r2SCAN predicts that Th2SbN2 in I4/mmm has a conventional cell volume (10 atoms) of 228.1 Å³.